formula  symmetry  system  theory  remark  result
ordered Sr0.25Ca0.75Te  Cmmm  Te self-interstitial  HSE06  -  donor level (+1/0) above Ev 0.15 eV; donor level (+1/0) below Ec 2.16 eV
CdBeS2  I-42d  CB electrons  HSE06 + spin-orbit coupling  -  thermoelectric power at 600 K and a carrier density of 1e+18 cm⁻³ -422 μV K⁻¹; thermoelectric power at 600 K and a carrier density of 1e+19 cm⁻³ -230 μV K⁻¹; thermoelectric power at 600 K and a carrier density of 1e+20 cm⁻³ -83 μV K⁻¹
Sb4Te3  R-3m  at 300 K  r2SCAN+rVV10  metallic, and in good metals electrons carry most of the heat; the lattice part leaves out scattering by electrons, so may be too high  lattice thermal conductivity 1.5 W/mK; lattice thermal conductivity κl in the absence of isotopic disorder 1.5 W/mK; lattice thermal conductivity at a grain size of 100 nm 1.3 W/mK; lattice thermal diffusivity 1.2 mm²/s; ρc_v 1.26 MJ/(m³ K); heat-capacity-weighted anharmonic linewidth (% of frequency) 2.5
Sr2GdCu2GaO7  Ima2  -  r2SCAN+U  -  shortest Ga–O distance 1.83 Å; shortest Cu–O distance 1.93 Å; shortest Gd–O distance 2.40 Å; shortest Sr–O distance 2.46 Å